Compound & Symmetry & Case & Theory & Remark & Result \\
\hline
orthorhombic AgYBaS$_3$ & Cmcm, No. 63 & holes & HSE06 + SOC & - & S (600 K, doping 1e+18 cm⁻³) 627 μV/K; S (600 K, doping 1e+19 cm⁻³) 430 μV/K; S (600 K, doping 1e+20 cm⁻³) 248 μV/K; S (600 K, doping 1e+21 cm⁻³) 107 μV/K \\
Zn3Te2Se & Cc & holes & HSE06 + SOC & - & S (600 K, doping 1e+18 cm⁻³) 564 μV/K; S (600 K, doping 1e+19 cm⁻³) 368 μV/K; S (600 K, doping 1e+20 cm⁻³) 186 μV/K; S (600 K, doping 1e+21 cm⁻³) 62 μV/K \\
orthorhombic Cs$_2$Te & Pnma, No. 62 & holes & r2SCAN + SOC & - & S (600 K, doping 1e+18 cm⁻³) 712 μV/K; S (600 K, doping 1e+19 cm⁻³) 514 μV/K; S (600 K, doping 1e+20 cm⁻³) 318 μV/K; S (600 K, doping 1e+21 cm⁻³) 136 μV/K \\
monoclinic Bi$_2$Ba$_2$O$_2$S$_3$ & C2/m, No. 12 & mobile electrons & HSE06 + SOC & - & S (600 K, doping 1e+18 cm⁻³) -653 μV/K; S (600 K, doping 1e+19 cm⁻³) -454 μV/K; S (600 K, doping 1e+20 cm⁻³) -257 μV/K; S (600 K, doping 1e+21 cm⁻³) -56 μV/K \\
orthorhombic MgCa$_3$O$_4$ & Pmmm, No. 47 & mobile electrons & HSE06 + SOC & - & S (600 K, doping 1e+18 cm⁻³) -582 μV/K; S (600 K, doping 1e+19 cm⁻³) -387 μV/K; S (600 K, doping 1e+20 cm⁻³) -210 μV/K; S (600 K, doping 1e+21 cm⁻³) -85 μV/K \\
rhombohedral Cd$_2$HgO$_3$ & R$\bar{3}$m, No. 166 & mobile electrons & HSE06 + SOC & - & S (600 K, doping 1e+18 cm⁻³) -394 μV/K; S (600 K, doping 1e+19 cm⁻³) -205 μV/K; S (600 K, doping 1e+20 cm⁻³) -67 μV/K \\
monoclinic WHoO$_4$Cl & C2/m, No. 12 & holes & HSE06 & - & S (600 K, doping 1e+18 cm⁻³) 747 μV/K; S (600 K, doping 1e+19 cm⁻³) 549 μV/K; S (600 K, doping 1e+20 cm⁻³) 349 μV/K; S (600 K, doping 1e+21 cm⁻³) 141 μV/K \\
CaBi2PdO6 & R3 & electrons & r2SCAN + SOC & The undoped crystal's own electrons and holes change the coefficient by 10 μV/K or more up to 10¹⁸ per cm³ at 900 K, and the second set's often at heavier doping and lower temperature too. Those values hang on the gap, and on giving electrons and holes the same relaxation time. r2SCAN usually makes a gap too narrow. HSE06 gives these bands a gap of 2.23 eV & S (600 K, doping 1e+18 cm⁻³) -694 μV/K; S (600 K, doping 1e+19 cm⁻³) -496 μV/K; S (600 K, doping 1e+20 cm⁻³) -300 μV/K; S (600 K, doping 1e+21 cm⁻³) -122 μV/K \\
Ca2ScGaS5 & Cmc21 & electrons & r2SCAN + SOC & - & S (600 K, doping 1e+18 cm⁻³) -558 μV/K; S (600 K, doping 1e+19 cm⁻³) -361 μV/K; S (600 K, doping 1e+20 cm⁻³) -175 μV/K; S (600 K, doping 1e+21 cm⁻³) -43 μV/K \\
orthorhombic CuLaBaSe$_2$S & Cmcm, No. 63 & holes & r2SCAN + SOC & - & S (600 K, doping 1e+18 cm⁻³) 677 μV/K; S (600 K, doping 1e+19 cm⁻³) 480 μV/K; S (600 K, doping 1e+20 cm⁻³) 290 μV/K; S (600 K, doping 1e+21 cm⁻³) 136 μV/K \\
triclinic SrGe$_2$O$_5$ & P$\bar{1}$, No. 2 & holes & HSE06 + SOC & - & S (600 K, doping 1e+18 cm⁻³) 777 μV/K; S (600 K, doping 1e+19 cm⁻³) 579 μV/K; S (600 K, doping 1e+20 cm⁻³) 380 μV/K; S (600 K, doping 1e+21 cm⁻³) 182 μV/K \\
monoclinic ZnLa$_2$O$_4$ & C2/m, No. 12 & holes & r2SCAN + SOC & - & S (600 K, doping 1e+18 cm⁻³) 798 μV/K; S (600 K, doping 1e+19 cm⁻³) 600 μV/K; S (600 K, doping 1e+20 cm⁻³) 402 μV/K; S (600 K, doping 1e+21 cm⁻³) 207 μV/K \\
triclinic C$_6$H$_{12}$CaO$_{14}$P$_2$ & P$\bar{1}$, No. 2 & mobile electrons & HSE06 + SOC & - & S (600 K, doping 1e+18 cm⁻³) -705 μV/K; S (600 K, doping 1e+19 cm⁻³) -507 μV/K; S (600 K, doping 1e+20 cm⁻³) -308 μV/K; S (600 K, doping 1e+21 cm⁻³) -108 μV/K \\
monoclinic Sn$_2$Zn$_2$SbP$_3$ & C2, No. 5 & holes & HSE06 + SOC & - & S (600 K, doping 1e+18 cm⁻³) 512 μV/K; S (600 K, doping 1e+19 cm⁻³) 322 μV/K; S (600 K, doping 1e+20 cm⁻³) 170 μV/K; S (600 K, doping 1e+21 cm⁻³) 73 μV/K \\
monoclinic LaS$_2$ & - & mobile electrons & r2SCAN + SOC & The undoped crystal's own electrons and holes change the coefficient by 10 μV/K or more up to 10¹⁸ per cm³ at 900 K, and the second set's often at heavier doping and lower temperature too. Those values hang on the gap, and on giving electrons and holes the same relaxation time. r2SCAN usually makes a gap too narrow. HSE06 gives these bands a gap of 1.33 eV & S (600 K, doping 1e+18 cm⁻³) -481 μV/K; S (600 K, doping 1e+19 cm⁻³) -286 μV/K; S (600 K, doping 1e+20 cm⁻³) -115 μV/K \\
orthorhombic Mg$_2$BO$_3$F & Pnma, No. 62 & holes & HSE06 + SOC & The holes are so heavy that they may hop rather than move in bands, which the calculation assumes & S (600 K, doping 1e+18 cm⁻³) 849 μV/K; S (600 K, doping 1e+19 cm⁻³) 650 μV/K; S (600 K, doping 1e+20 cm⁻³) 452 μV/K; S (600 K, doping 1e+21 cm⁻³) 250 μV/K \\
orthorhombic Ga$_3$YSrO$_7$ & Cmm2, No. 35 & holes & HSE06 + SOC & - & S (600 K, doping 1e+18 cm⁻³) 784 μV/K; S (600 K, doping 1e+19 cm⁻³) 585 μV/K; S (600 K, doping 1e+20 cm⁻³) 387 μV/K; S (600 K, doping 1e+21 cm⁻³) 191 μV/K \\
Rb5SiO4(OH) & C2/m & electrons & r2SCAN + SOC & - & S (600 K, doping 1e+18 cm⁻³) -486 μV/K; S (600 K, doping 1e+19 cm⁻³) -291 μV/K; S (600 K, doping 1e+20 cm⁻³) -118 μV/K \\
Sr3Bi2 & R-3 & holes & HSE06 + SOC & - & S (600 K, doping 1e+18 cm⁻³) 133 μV/K; S (600 K, doping 1e+19 cm⁻³) 233 μV/K; S (600 K, doping 1e+20 cm⁻³) 89 μV/K \\
orthorhombic VLa$_3$PbO$_8$ & Cmcm, No. 63 & mobile electrons & r2SCAN + SOC & - & S (600 K, doping 1e+18 cm⁻³) -784 μV/K; S (600 K, doping 1e+19 cm⁻³) -585 μV/K; S (600 K, doping 1e+20 cm⁻³) -386 μV/K; S (600 K, doping 1e+21 cm⁻³) -186 μV/K \\
orthorhombic CuYS$_2$ & Pnma, No. 62 & holes & r2SCAN + SOC & - & S (600 K, doping 1e+18 cm⁻³) 692 μV/K; S (600 K, doping 1e+19 cm⁻³) 494 μV/K; S (600 K, doping 1e+20 cm⁻³) 305 μV/K; S (600 K, doping 1e+21 cm⁻³) 144 μV/K \\
cubic Mg$_2$C & Fm$\bar{3}$m, No. 225 & mobile electrons & r2SCAN + SOC & The undoped crystal's own electrons and holes change the coefficient by 10 μV/K or more up to 10¹⁸ per cm³ at 900 K, and the second set's often at heavier doping and lower temperature too. Those values hang on the gap, and on giving electrons and holes the same relaxation time. r2SCAN usually makes a gap too narrow. HSE06 gives these bands a gap of 1.39 eV & S (600 K, doping 1e+18 cm⁻³) -517 μV/K; S (600 K, doping 1e+19 cm⁻³) -321 μV/K; S (600 K, doping 1e+20 cm⁻³) -142 μV/K \\
cubic TiBaO$_3$ & - & mobile electrons & r2SCAN + SOC & - & S (600 K, doping 1e+18 cm⁻³) -717 μV/K; S (600 K, doping 1e+19 cm⁻³) -519 μV/K; S (600 K, doping 1e+20 cm⁻³) -323 μV/K; S (600 K, doping 1e+21 cm⁻³) -142 μV/K \\
tetragonal Au$_2$CaF$_{12}$ & P$\bar{4}$m2, No. 115 & holes & HSE06 + SOC & The holes are so heavy that they may hop rather than move in bands, which the calculation assumes & S (600 K, doping 1e+18 cm⁻³) 784 μV/K; S (600 K, doping 1e+19 cm⁻³) 586 μV/K; S (600 K, doping 1e+20 cm⁻³) 388 μV/K; S (600 K, doping 1e+21 cm⁻³) 194 μV/K \\